DFT results

According to DFT (PBEsol), CdSrSc4O8 (space group P-31m) has a lowest optical phonon at the zone centre (negative if imaginary) of -153.4 cm⁻¹.
At the HSE06 + spin-orbit coupling level, p-type carriers in hexagonal Y2O2S (space group P-3m1, No. 164) shows a highest power factor over relaxation time (300 K) of 13 ×10¹⁰ W/(m K² s), a highest power factor over relaxation time (600 K) of 30 ×10¹⁰ W/(m K² s) and a highest power factor over relaxation time (900 K) of 45 ×10¹⁰ W/(m K² s).
According to r2SCAN + spin-orbit coupling, triclinic C24H23BrO3 (space group P1, No. 1) has a valence spin splitting of 0.00 meV and a conduction spin splitting of 0.00 meV.
At the DFT (r2SCAN) level, rhombohedral Sc3MnAg3S8 (space group R-3m, No. 166) shows a hole mass (in the ab plane) of 0.58 m_e and a hole mass (along c) of 0.80 m_e.
At the PET-OMat-S (machine-learned potential) level, monoclinic Fe2RhOsLa4Si8 (space group Cm, No. 8) (+1.5% biaxial strain in the (001) plane) shows an energy relative to the unstrained cell of 5.517 meV/atom and a mean in-plane stress, positive in tension of 3.107 GPa.
At the HSE06+D3 level, cubic LaH2 shows a lattice constant a of 5.566 Å. Experimentally, it has a = 5.667 Å (fluorite, X-ray diffraction).
According to r2SCAN+rVV10, monoclinic PtCa2Sb2 (space group C2/m, No. 12) has a volume of 25 Å³/atom.
At the HSE06 + spin-orbit coupling level, orthorhombic Ag2GeO3 (space group Cmc21, No. 36) shows a undoped conductivity over relaxation time (600 K) of 6.1e-05 ×10¹⁸ per Ω m s and a undoped conductivity over relaxation time (900 K) of 0.0057 ×10¹⁸ per Ω m s.
According to DFT (r2SCAN), rhombohedral Sr (space group R-3m, No. 166) has a unscreened plasma energy of free electrons of 2.00 eV, a least unscreened plasma energy over polarisations of 1.89 eV, a lowest plasmon of 4.46 eV, a width of clear window above plasmon of 0.80 eV, a plasmonic quality −ε1/ε2 at 633 nm of 0.80 and a sunlight absorbed by an opaque piece of 40 %.
At the DFT (PBEsol) level, orthorhombic Ag2SiTe3 (space group Imm2, No. 44) (+1.5% uniaxial strain along [100]) shows a volume of 30 Å³/atom.
According to r2SCAN + spin-orbit coupling, p-type carriers in rhombohedral SrCa2P2O8 (space group R-3m, No. 166) has a Seebeck coefficient at 900 K (doping 1e+18 per cm³) of 853 μV/K, a Seebeck coefficient at 900 K (doping 1e+19 per cm³) of 654 μV/K, a Seebeck coefficient at 900 K (doping 1e+20 per cm³) of 456 μV/K and a Seebeck coefficient at 900 K (doping 1e+21 per cm³) of 259 μV/K.
At the HSE06+BSE level, CaHfF6 (space group Fm-3m) shows a binding energy of the lowest direct exciton of 3.424 eV, an energy of the lowest bright exciton of 6.884 eV and a refractive index at 589 nm with excitons of 1.463.